r2SCAN+rVV10 run on Ra3P2S8 (P-3m1) finished: first-neighbor distance r(P–S) = 2.01 Å, first-neighbor distance r(Ra–S) = 3.17 Å
DFT-r2SCAN run on TiNb3Mo4 (Pmmm) finished: first-neighbor distance r(Nb–Mo) = 2.74 Å, first-neighbor distance r(Ti–Mo) = 2.77 Å
DFT-r2SCAN run on Ti3Co4Zn (R-3m) finished: first-neighbor distance r(Ti–Co) = 2.48 Å, first-neighbor distance r(Co–Zn) = 2.57 Å
DFT-r2SCAN run on Hf2Mn3Co (R-3m) finished: first-neighbor distance r(Mn–Co) = 2.50 Å, first-neighbor distance r(Hf–Mn) = 2.92 Å
DFT-r2SCAN run on Ta2Zn3Al (No. 194) finished: nearest-neighbour Zn–Zn distance = 2.41 Å, first-neighbor distance r(Zn–Al) = 2.53 Å, first-neighbor distance r(Ta–Zn) = 2.92 Å
r2SCAN+rVV10 run on Cs2Ce2S5 (No. 64) finished: first-neighbor distance r(Ce–S) = 2.70 Å, first-neighbor distance r(Cs–S) = 3.46 Å
DFT-r2SCAN run on Y12Cu5Al (No. 71) finished: nearest-neighbour Cu–Cu distance = 2.43 Å, first-neighbor distance r(Y–Cu) = 2.77 Å, first-neighbor distance r(Y–Al) = 3.28 Å
r2SCAN+U run on Pu2Br2Cl3 (No. 12) finished: first-neighbor distance r(Pu–Cl) = 2.88 Å, first-neighbor distance r(Pu–Br) = 3.04 Å